DFT results

When O7TaY3 (P-1) is calculated with r2SCAN, the C45 is 11.8 GPa, the C46 is 0.1 GPa and the C56 is 4.3 GPa.